Computed values

We ran r²SCAN+rVV10 on substitutional phosphorus on the oxygen site (P_O) (3-fold site) in La2PbSnO6 in R3 (1/24 substitution) and found that its calculated widest gap near the Fermi level is 1.992 eV and its calculated gap between filled and empty levels is 0.624 eV.